tetragonal sodium cobalt pyrophosphate by r2SCAN+U => maximum spin moment within an atomic sphere 2.52 μ_B, stabilization energy of the best altermagnetic state over the best competing magnetic state -0.3 meV per magnetic atom
amorphous Zn74Hf26 oxide by r2SCAN+rVV10 (remark: a learned potential made the glass) => mass density 6.875 g cm⁻³, Young's modulus 103.121 GPa, avg. CN of cations 4.672, average bond distance 2.022 Å, formation energy E_f -2.275 eV per atom
Sc3AsTe3 in I4132, temperature: 300, grain: 20 by Boltzmann equation in PET-MAD, on a structure that the potential relaxed and DFT didn't (remark: without scattering by electrons) => average lattice thermal conductivity at 300 K from the Boltzmann transport equation with a machine-learned potential 3.31 W m-1 K-1, phonon thermal conductivity in the direction of highest conductivity at 300 K from Boltzmann transport calculations with an ML potential 3.31 W m-1 K-1, lattice thermal conductivity along the least conductive direction at 300 K (BTE, machine-learned potential) 3.31 W m-1 K-1, max-to-min anisotropy ratio of the phonon thermal conductivity at 300 K from BTE calculations with a machine-learned force field 1.00, mean lattice contribution to the thermal conductivity at 300 K with all elements monoisotopic (Boltzmann equation, machine-learnt potential) 3.34 W m-1 K-1, lattice contribution to the a-axis thermal conductivity at 300 K (MLFF + BTE) 3.31 W m-1 K-1
C₆H₁₆Al₂Cl₄N₂ in P1̄, at 1.5 GPa by rVV10 => calculated band gap 5.3 eV
O9 Sr2 Ta5 in P4/mmm by r²SCAN => absorption cross section per unit volume of a small sphere in water from 400 to 700 nm 21 μm²/μm³, absorption cross section per unit volume of a small sphere in water from 700 to 1350 nm 10 μm²/μm³
Gd1 K3 O7 Si2 in P6₃/mcm by r2SCAN and HSE06 => highest polar longitudinal optical phonon frequency 1039 1/cm
Mn3Al4 in C2/m by r²SCAN (remark: metallic, and in good metals electrons carry most of the heat) => K/G 1.12, longitudinal elastic wave velocity (v_l) 5.95 km s⁻¹, transverse sound velocity 3.79 km s⁻¹, v_m 4.17 km s⁻¹, T_D 510 K, minimum lattice thermal conductivity κ_min 1.3 W m-1 K-1
Bi2 Li1 O6 Pt1 in P2₁/c by r²SCAN => mean Bader atomic volume of lithium 3.2 Å3, mean Bader atomic volume of bismuth 16.8 Å3, mean Bader atomic volume of platinum 11.7 Å3, mean Bader atomic volume of oxygen 12.6 Å3